Calculated properties

Mg4Ta2Pd3Pt3 (P4/mmm) / HSE12s / cell volume (Z = 1): 188.2 Å³
Zn24Ga23AlO24N24 (Cm) / DFT (r2SCAN) / unit-cell volume (Z = 2): 2239 Å³
K2Au2GeSe4 (Fddd) / MACE-MPA-0+D3(BJ) (machine-learned potential) / volume of the conventional unit cell (Z = 8): 1997 Å³
Ba4Ag3AuSb4 (C2) / PET-MAD-S 1.6 (machine-learned potential) / cell volume (Z = 2): 765.1 Å³
IrPd2AgO6 (R3) / r²SCAN+rVV10 / conventional cell volume (hexagonal axes): 348.4 Å³ / number of atoms in the cell: 30
TlPu3Br8 (R-3m) / r²SCAN+U / volume of the conventional unit cell (hexagonal axes, 36 atoms): 1574 Å³
Hf3MoC3N (Amm2) / DFT (r2SCAN) / unit cell volume: 186.7 Å³ / number of formula units Z: 2
BAlN2 (R-3m) / DFT-LDA / unit cell volume (hexagonal axes, 12 atoms): 79.87 Å³
MgCN2 (P63/mmc) / OFR2 / unit cell volume (8 atoms): 85.95 Å³
Ga2PSb (Ima2) / DFT (PBE) / cell volume: 807.3 Å³ / number of formula units Z: 8 / volume per atom: 25.23 Å³
GaP (R-3m) / DFT (PBEsol) / unit cell volume (hexagonal axes): 241.9 Å³ / number of atoms in the cell: 12
Cu9In5 (P-6m2) / DFT (r2SCAN) / unit-cell volume: 220.8 Å³ / number of atoms in the cell: 14
OsO3 (P6/mmm) / MACE-MPA-0 (machine-learned potential) / cell volume V: 42.36 Å³ / number of formula units Z: 1 / volume per atom: 10.59 Å³
beta-Rh2As / DFT (r2SCAN) / cell volume V: 172.1 Å³ / number of formula units Z: 4
CsNaHgTe2 (I-4m2) / WC / cell volume V (Z = 2): 346.3 Å³
BeGaB3O7 (Pnna) / hybrid DFT (HSE06) / unit cell volume (48 atoms): 362.4 Å³ / volume per atom: 7.550 Å³
Ni8Al7Sn2 (P-3m1) / DFT (r2SCAN) / volume of the unit cell (17 atoms): 222.2 Å³ / volume per atom: 13.07 Å³
MgAgF4 (I4/mcm) / r²SCAN+SOC / volume of the unit cell (Z = 4): 278.4 Å³
NiSO4·H2O (C2/c) / DFT (PBEsol) / volume of the unit cell (Z = 4): 337.7 Å³
K4I3Cl (Pm-3m) / DFT (r2SCAN) / unit-cell volume (8 atoms): 334.7 Å³
GaAlP2 (P21/m) / DFT-LDA / conventional cell volume: 161.2 Å³ / number of formula units Z: 2
monoclinic K3YF6 / DFT (r2SCAN) / volume of the unit cell (Z = 2): 369.4 Å³
TiMoSi2 (C2/m) / MS-B86bl / cell volume V (8 atoms): 115.5 Å³
SrCd2PSb (P3m1) / DFT-LDA / volume of the conventional unit cell: 125.7 Å³ / number of atoms in the cell: 5 / volume per atom: 25.14 Å³